Simulation summary

Q: What does r2SCAN+rVV10 give for Rb6MgBr8 (space group Fm-3m)?
A: The unit cell volume is 2439 Å³ and the number of formula units Z is 4.

Q: What does MACE-MPA-0+D3(BJ) (machine-learned potential) give for Mo2BaK2O8 (space group R-3m, no. 166)?
A: The unit cell volume (hexagonal axes) is 693.5 Å³ and the number of atoms in the cell is 39.

Task: estimate the HSE06 result for Cs3KLi2Sb2 (space group Pm).
Answer: unit cell volume 336.0 Å³ and number of formula units Z 1

Task: estimate the HSE06 result for TaNb2W3 (space group Amm2).
Answer: unit cell volume 200.2 Å³ and number of formula units Z 2

Task: estimate the r2SCAN result for antifluorite SnK2Cl6.
Answer: unit cell volume 999.4 Å³ and number of atoms in the cell 36

Task: estimate the r2SCAN+rVV10 result for C14H18O4 (space group P21, no. 4).
Answer: unit-cell volume (72 atoms) 616.3 Å³

Task: estimate the r2SCAN result for Pb8InCs5 (space group R-3m, no. 166).
Answer: volume of the unit cell (hexagonal axes) 1887 Å³ and number of formula units Z 3

Task: estimate the r2SCAN+SOC result for cubic double perovskite BiInCs2Cl6.
Answer: conventional cell volume 1408 Å³, number of atoms in the cell 40 and volume per atom 35.19 Å³